formula	symmetry	theory	result
LaHg3P3	P63/mmc	DFT (r2SCAN)	volume of the conventional unit cell (14 atoms) 340.8 Å³
Ba₂BiO₆Ta	R3̄	hybrid DFT (HSE06)	volume of the conventional unit cell (hexagonal axes, 30 atoms) 470.7 Å³
B1 CTi	-	DFT-PBE	volume of the conventional unit cell 81.30 Å³; number of atoms in the cell 8
Rb4Mg2IClBr6	C2/m	hybrid DFT (HSE06)	volume of the conventional unit cell (28 atoms) 999.6 Å³
CuNi₂Zn	Fm3̄m	revPBE	volume of the conventional unit cell (16 atoms) 191.5 Å³
In₃P₂Sb	I4̄m2	DFT (LDA)	volume of the conventional unit cell (Z = 2) 327.1 Å³
anatase O₂Ti	I4₁/amd	RPBE	volume of the conventional unit cell (Z = 4) 143.7 Å³; volume per atom 11.97 Å³
ZrPtSe3Te	P3m1	DFT (LDA)	volume of the conventional unit cell 136.1 Å³; number of formula units Z 1
Au₃Ba₃Zn	C2/m	DFT (r2SCAN)	volume of the conventional unit cell 879.2 Å³; number of formula units Z 4
NaHoIn7	P4/mmm	DFT (r2SCAN)	volume of the conventional unit cell 242.0 Å³; number of formula units Z 1
GeInRu₂	P4/mmm	DFT (r2SCAN)	volume of the conventional unit cell 59.92 Å³; number of formula units Z 1; volume per atom 14.98 Å³
As₂Cd₂Sr	P3̄m1	SevenNet-l3i5 (machine-learned potential)	volume of the conventional unit cell 133.1 Å³; number of formula units Z 1
In2Ga3P3O3	Pmm2	DFT-PBEsol	volume of the conventional unit cell 224.7 Å³; number of atoms in the cell 11; volume per atom 20.42 Å³
AsNbPTa	Pc	DFT-PBEsol	volume of the conventional unit cell 130.3 Å³; number of atoms in the cell 8; volume per atom 16.29 Å³
Ba₂NiO₆W	Fm3̄m	DFT (r2SCAN)	volume of the conventional unit cell 525.6 Å³; number of atoms in the cell 40; volume per atom 13.14 Å³
Ca₂CrFeO₅	Pnma	r²SCAN+U	volume of the conventional unit cell (36 atoms) 438.5 Å³